At the GGA-PBEsol level, Cd6BeSe5Te2 in R3m, no. 160 shows a cell volume (hexagonal axes, 42 atoms) of 1182 Å³. At the r2SCAN meta-GGA level, CuSc3Si2 in Pnma, no. 62 shows a cell volume (24 atoms) of 441.4 Å³. At the r2SCAN meta-GGA level, Ga6CoCa in P4/mmm, no. 123 shows a cell volume of 140.5 Å³ and a number of atoms in the cell of 8. At the HSE06 hybrid DFT level, OsNaKO4 in I-4, no. 82 shows a cell volume (14 atoms) of 280.8 Å³. According to r2SCAN+rVV10, Cu3HgTi24Se48I in Pm has a cell volume of 1873 Å³ and a number of formula units Z of 1. At the r2SCAN meta-GGA level, Co9Nb6Sb8 in F-43m, no. 216 shows a cell volume of 1643 Å³ and a number of formula units Z of 4. According to r2SCAN meta-GGA, ZnHg3S2Te2 in Pmm2, no. 25 (remark: doubtful) has a cell volume of 229.9 Å³, a number of atoms in the cell of 8 and a volume per atom of 28.73 Å³. At the GGA-PBE level, Sn2AuSb2 in C2/c, no. 15 shows a cell volume (Z = 4) of 539.8 Å³. At the r2SCAN meta-GGA level, FeMnCrC in Pna21, no. 33 shows a cell volume of 159.2 Å³, a number of formula units Z of 4 and a volume per atom of 9.950 Å³. According to PET-OMat-S (machine-learned potential), TiHfC2 in C2/m, no. 12 has a cell volume of 182.8 Å³ and a number of formula units Z of 4. At the PET-OMAD-S (machine-learned potential) level, CsCl-type CaTl in Pm-3m shows a cell volume of 56.00 Å³ and a number of formula units Z of 1. According to GGA-PBEsol, TaSrNO2 in Pmc21, no. 26 has a cell volume of 130.8 Å³ and a number of formula units Z of 2. According to GGA-PBEsol, coloradoite (HgTe) has a cell volume of 276.8 Å³ and a number of atoms in the cell of 8. According to PET-OMat-S (machine-learned potential), HgZn2SSe2 in I-4m2 has a cell volume (Z = 2) of 295.1 Å³ and a volume per atom of 24.59 Å³. According to r2SCAN meta-GGA, YInN2 in Fd-3m has a cell volume of 870.4 Å³ and a number of formula units Z of 16. At the rVV10 level, TlTaF6 in R-3m shows a cell volume (hexagonal axes, Z = 3) of 403.8 Å³. According to AM05, ordered Ga0.25Al0.75As in Cm, no. 8 has a cell volume of 372.6 Å³ and a number of atoms in the cell of 16. According to AM05, InNi2Au3 in P-6m2, no. 187 has a cell volume (6 atoms) of 92.41 Å³. According to r2SCAN meta-GGA, PtS in P42/mmc has a cell volume (4 atoms) of 74.72 Å³. At the GGA-PBE level, Mo2Ti in Fmmm, no. 69 shows a cell volume (Z = 4) of 192.1 Å³. According to r2SCAN meta-GGA, In10Si2O19 in Pm, no. 6 has a cell volume of 447.9 Å³ and a number of formula units Z of 1. According to r2SCAN meta-GGA, V12GeAs3 in Fm-3 has a cell volume (Z = 4) of 840.3 Å³. At the MS0 level, Cs3BAs2 in C2/c, no. 15 shows a cell volume (Z = 4) of 975.8 Å³. According to r2SCAN meta-GGA, NiMo2W2 in P1, no. 1 has a cell volume (Z = 1) of 74.72 Å³. At the r2SCAN meta-GGA level, BaHgS2 in Pmc21 shows a cell volume of 455.2 Å³, a number of formula units Z of 4 and a volume per atom of 28.45 Å³. At the rev-vdW-DF2 level, MgSn2O3 in Cmme, no. 67 shows a cell volume of 433.8 Å³ and a number of formula units Z of 4. At the r2SCAN meta-GGA level, Cu2ScGe2 in I4/mmm, no. 139 shows a cell volume (10 atoms) of 156.9 Å³. According to optB86b-vdW, SrO2 in I4/mmm, no. 139 has a cell volume of 83.58 Å³ and a number of formula units Z of 2. According to DFT-LDA, hcp Ta in P63/mmc has a cell volume of 35.19 Å³ and a number of atoms in the cell of 2. At the r2SCAN+rVV10 level, AgCsTe in P-6m2, no. 187 shows a cell volume (Z = 1) of 109.9 Å³. According to r2SCAN meta-GGA, Hg4PbSeTe4 in R3m, no. 160 has a cell volume (hexagonal axes, Z = 3) of 1095 Å³ and a volume per atom of 36.49 Å³. According to GGA-PBEsol, TiCu in R-3m has a cell volume (hexagonal axes) of 83.02 Å³ and a number of formula units Z of 3.